RbMnP2O7 in P21/c, (001) surface, ending in half a plane of O over O, Rb, P, PO, O, Mn2O6, O, PO, P, Rb, O and 2 O; r2SCAN+U; calculated gap at face: 1.52 eV
CaAl4O7 in C2/c, Cl on O's site, site 8f at 0.12 0.25 0.65, in the growth that favours it most; r2SCAN with HSE06 band edges; formation energy with Fermi level at valence band top (charge +1): -1.22 eV; formation energy with Fermi level at valence band top (charge -1): 8.25 eV
Ca2HgP2 in I4/mmm; hybrid DFT (HSE06); calculated smallest direct gap: 1.617 eV
Li2LaBiSe4 in P2/m; r2SCAN+rVV10 shifted to the HSE06 gap; refractive index at 589 nm (along a): 3.21; refractive index at 589 nm (perpendicular to the ab plane): 3.27; refractive index at 589 nm (along b): 3.37